First-principles data

| Crystal | Theory | Remark | Pressure [GPa] |
|---|---|---|---|
| C<sub>31</sub>H<sub>17</sub>N<sub>28</sub>Si<sub>24</sub> glass (2.571 g/cm3) | r²SCAN+rVV10 | a learned potential made the glass | 1.2 |
| B<sub>35</sub>N<sub>36</sub>Si<sub>29</sub> glass (2.561 g/cm3) | r²SCAN+rVV10 | a learned potential made the glass | 4.3 |